DFT results

PbMgSi$_2$O$_6$ (C2/c)
functional: DFT-HSE06
calculated E$_g$: 5.16 eV

Ni2GeS4 (I-42m)
functional: MACE-MPA-0 (machine-learned potential)
ΔH$_f$: -0.25 eV atom⁻¹

La$_3$Cu$_2$ (I4/mmm)
functional: DFT-r2SCAN
ΔH$_f$: -0.09 eV atom⁻¹

tetragonal RbK2PtO4 (I-4m2)
functional: r2SCAN+SOC
magnetocrystalline anisotropy coefficient: 18.9 MJ/m³

La$_2$MgIr$_2$ (Immm), 193Ir Mössbauer spectrum
functional: DFT-r2SCAN
Ir isomer shift relative to Ir metal: 1.70 mm/s

Cu$_2$In$_2$Sn (C2/c)
functional: DFT-r2SCAN
imaginary part of the dielectric constant due to interband transitions at 0.5 eV: 127
imaginary part of the dielectric constant due to interband transitions at 0.75 eV: 86
imaginary part of the dielectric constant due to interband transitions at 1 eV: 70
imaginary part of the dielectric constant due to interband transitions at 1.25 eV: 59
imaginary part of the dielectric constant due to interband transitions at 1.5 eV: 47
imaginary part of the dielectric constant due to interband transitions at 2 eV: 27

Gd$_3$Tl$_5$ (Cmcm)
functional: DFT-r2SCAN
largest sphere-integrated spin magnetic moment: 7.25 μB
min E(other magnetic orders) − min E(altermagnetic orders): -9.1 meV per magnetic atom

junction between PbHfO$_3$ and BiInO$_3$ (substrate: BaSnO$_3$(001))
functional: a dielectric-dependent hybrid+SOC
valence-band offset (PbHfO$_3$ minus BiInO$_3$): 0.065 eV
calculated band gap of PbHfO$_3$: 3.327 eV
calculated band gap of BiInO$_3$: 3.381 eV

ErAl$_3$C$_3$ (P6$_3$/mmc)
functional: DFT-r2SCAN
remark: 4f levels left out
rate of change of the band gap with pressure: -10.3 meV/GPa
calculated bandgap volume deformation potential α$_V$: 1.76 eV
calculated slope of the minimum direct gap vs. ln(V/V$_0$): 1.83 eV
bulk modulus: 171 GPa

AgAu4Zn10 (R-3m)
functional: DFT-r2SCAN
principal EFG component V$_{zz}$ at the Ag site: 8.70 ×10²¹ V/m²
(V$_{xx}$ − V$_{yy}$)/V$_{zz}$ at the Ag site: 0.00

YAgO$_2$ (C2/m)
functional: DFT-r2SCAN
mean distance d$_{avg}$ of the 2 nearest atoms from the Ag site: 2.059 angstrom

Nb$_3$S$_5$ (P4$_2$/n), (001) surface
functional: DFT-r2SCAN
surface energy per unit area: 0.40 J/m2

Sc$_2$ZnC (P6$_3$/mmc)
functional: DFT-r2SCAN
net magnetic moment μ: 0.00 Bohr magnetons per atom

2D heterostructure ZrSeS/HfSe$_2$
functional: r2SCAN+rVV10 with HSE06 band edges
remark: this method failed a lab check: barrier for holes
valence-band offset (HfSe$_2$ minus ZrSeS): 0.357 eV

SrCaCoF$_6$ (P$\bar{3}$1c)
functional: r2SCAN+U and HSE06
frequency ω of the strongest infrared-active mode: 342 cm⁻¹
integrated molar absorption coefficient of the strongest IR band: 1244 km/mol
summed IR intensity ΣI_IR: 2093 km/mol
maximum polar-mode LO frequency ω$_{LO}$: 486 cm⁻¹

cubic PrRh3C (Pm-3m)
functional: DFT-r2SCAN
reflectance (λ = 450 nm): 51 %
reflectance (λ = 550 nm): 55 %
reflectance (λ = 633 nm): 49 %
reflectance (λ = 650 nm): 49 %

LiTlPo (P4/nmm)
functional: r2SCAN+rVV10
energy spacing of the two uppermost valence bands: 0.24 eV

K$_2$HgSnS$_4$ (C2)
functional: r2SCAN+rVV10
principal EFG component V$_{zz}$ at the Sn site: -12.3 ×10²¹ V/m²
(V$_{xx}$ − V$_{yy}$)/V$_{zz}$ at the Sn site: 0.24

MgHg$_8$ (I4/mmm)
functional: DFT-PBEsol
cell volume per atom: 22.6 Å3/atom

K$_4$Fe$_2$O$_5$ (P2$_1$/c)
functional: r2SCAN+U
net magnetic moment μ: 0.00 Bohr magnetons per atom

CsTl2SbBr6 (R3)
functional: r2SCAN+rVV10 shifted to the HSE06 gap
direct optical absorption onset E$_{onset}$ at 1 μm⁻¹: 3.55 eV
calculated onset–gap separation (E$_{onset}$ − E$_{gap}$): 0.06 eV
direct optical absorption onset E$_{onset}$ at 10 μm⁻¹: 3.60 eV
589 nm absorption coefficient due to k-conserving transitions: 0.00 per μm
ideal solar cell efficiency for a 0.5 μm thick absorber with direct absorption only: 1.0 %

NaBiCu$_2$F$_8$ (I422)
functional: r2SCAN+U
abs(C$_Q$) for Bi: 34.0 MHz
highest Bi NQR frequency: 5.67 MHz
principal EFG component V$_{zz}$ at the Cu site: -16.6 ×10²¹ V/m²
(V$_{xx}$ − V$_{yy}$)/V$_{zz}$ at the Cu site: 0.04
abs(C$_Q$) for Cu: 88.4 MHz
highest Cu NQR frequency: 44.2 MHz

Ta2Fe3Ge (P63/mmc)
functional: DFT-r2SCAN
n(Ge 4p) per atom summed over filled states: 3.2
occupied Ge 4p band centre relative to E$_F$: -4.46 eV

La$_2$Ni$_4$InPb (Pmm2), 1 + 1 superlattice
functional: vdW-DF3-opt1
density of electronic states g(E) within roughly 0.4 eV on either side of the Fermi level: 0.718 states/eV per atom

zirconium mononitride (R$\bar{3}$m), dilute Cu impurity
functional: DFT-r2SCAN
V(cell with one Cu solute) − V(pristine cell): -1.1 Å³
heat of solution at saturation minus that from the element: 0.00 eV

a-Te-Si (47 at.% Si, balance Te)
functional: r2SCAN+rVV10
remark: a learned potential made the glass
mass per unit volume: 4.151 g/cm^3
tensile modulus: 27.619 GPa
mean coordination number ⟨r⟩: 2.943
average bond distance: 2.490 angstrom
energy of formation from the elements: 0.047 eV atom⁻¹

rhombohedral Al4C3 (R-3m)
functional: DFT-r2SCAN
maximum phonon wavenumber: 884 cm⁻¹
average phonon frequency ⟨ω⟩: 476 cm⁻¹
Debye temperature Θ$_D$ based on the mean phonon frequency ⟨ω⟩: 913 K
largest phonon band gap: 65 cm⁻¹
vibrational energy at 0 K: 88.5 meV/atom
heat capacity per unit mass at constant volume and 298 K: 0.793 J/(g K)

Sc$_4$RhAl$_3$ (P4/mmm)
functional: DFT-r2SCAN
principal EFG component V$_{zz}$ at the Rh site: -4.18 ×10²¹ V/m²
(V$_{xx}$ − V$_{yy}$)/V$_{zz}$ at the Rh site: 0.00

RbTlTcBr6 (C2/c)
functional: DFT-HSE06
calculated smallest direct gap: 2.47 eV

LaPdCuZn (R3m)
functional: DFT-HSE06
remark: without LO-TO splitting
top zone-centre optical mode: 187 cm⁻¹

MnAuSi$_2$ (Amm2)
functional: DFT-r2SCAN
largest local moment: 2.15 μB
saturation magnetization: 0.00 T
absolute spin polarisation at the Fermi level: 0.00 %
energy change from FM to the most stable non-FM ordering: -135 meV per magnetic atom

Ti$_8$Zn$_2$C$_3$N$_3$ (P$\bar{3}$m1)
functional: DFT-r2SCAN
stiffness coefficient c$_{11}$: 402 GPa
stiffness coefficient c$_{12}$: 100 GPa
stiffness coefficient c$_{13}$: 91.2 GPa
stiffness coefficient c$_{33}$: 311 GPa
stiffness coefficient c$_{44}$: 105 GPa
stiffness coefficient c$_{14}$: -0.2 GPa